Computed values

When a Re dopant on a Mo site (Re(Mo)) (site 1 of 3) in orthorhombic Mo3VS8 (No. 25) (substituted fraction x = 1/6) is calculated with vdW-DF-C09 (remark: doubtful: it includes the strain energy of another functional's geometry), the substitution energy is 1.31 eV.
We ran r2SCAN meta-GGA on TiHfCAs (P3m1) and found that its density of states within about 0.2 eV of the Fermi level is 0.677 states/eV per atom, its mean Fermi velocity is 2.841 10⁵ m/s, its Drude plasma energy (mean over directions) is 3.551 eV, its Drude plasma energy (in the basal plane) is 4.050 eV, its Drude plasma energy (along c) is 2.244 eV and its resistivity times mean free path, ρλ (mean over directions) is 13.35 10⁻¹⁶ Ω m².
We ran r2SCAN meta-GGA on monoclinic TaO(PO4) (No. 4) and found that its density is 5.42 g/cm³ and its cohesive energy is 6.42 eV/atom.
When orthorhombic KVBr3 (No. 62) is calculated with r2SCAN meta-GGA, the largest atomic moment is 2.51 μB, the magnetisation is 0.00 T and the lead of parallel spins over the best other order is -91 meV per magnetic atom.
We ran GGA-PBEsol on tetragonal VTaO4 (No. 119) and found that its elastic Debye temperature is 406.7 K.
When orthorhombic ScZr3Ni2 (No. 63) is calculated with r2SCAN meta-GGA, the density is 6.59 g/cm³, the cohesive energy is 5.34 eV/atom and the states at Fermi level is 1.10 per eV per atom.
When monoclinic TlVO2(TeO3) (No. 9) is calculated with r2SCAN, static, by perturbation theory, the powder's static d is 5.55 pm/V and the largest static d for like polarisations is 11.15 pm/V.
When Pr4Sc3Rh5O18 (P21) is calculated with HSE06 hybrid DFT (remark: 4f levels left out), the calculated least direct gap is 2.57 eV.